DFT results

| Crystal | Symmetry | Method | Result |
|---|---|---|---|
| monoclinic SnSi$_3$O$_8$ | C2 | rigid-ion Morse (force field) | unit cell volume 354.5 Å³; number of atoms in the cell 24 |
| SmPd3Al9 | #155 | r2SCAN | unit cell volume (hexagonal axes, Z = 6) 1377 Å³ |
| cubic ZrSc$_3$N$_4$ | Pm$\bar{3}$m | r2SCAN | unit cell volume (Z = 1) 92.66 Å³ |
| hexagonal Al$_4$As$_3$P | P6$_3$mc | GFN1-xTB (tight binding) | unit cell volume 344.6 Å³; number of formula units Z 2 |